Calculated properties

According to PBE+U, Cr4 F13 Na1 in No. 82 has a net magnetic moment of 0.00 μB per formula unit.
At the DFT-r2SCAN level, LaNi4B in P6/mmm shows a net magnetic moment of 0.00 μB per formula unit.
At the optB86b-vdW level, Al1 Bi2 In1 Se5 in No. 160 shows a net magnetic moment of 0.00 μB per formula unit.
At the TPSS level, L12 FeNi$_{3}$ in No. 221 shows a net magnetic moment of 4.79 μB per formula unit.
According to PBE+U, Fe2 Li6 Na8 O9 in No. 1 (remark: another spin order may be lower) has a net magnetic moment of 8.0 μB per formula unit.
At the HSE06+D3 level, Al1 In1 Sb2 in No. 122 shows a net magnetic moment of 0.00 μB per formula unit.
According to DFT-r2SCAN, Mo1 Si1 in No. 198 has a net magnetic moment of 0.00 μB per formula unit.
According to DFT-HSE06, Fe4Co3Pd in I4/mmm (remark: another spin order may be lower) has a net magnetic moment of 18.43 μB per formula unit.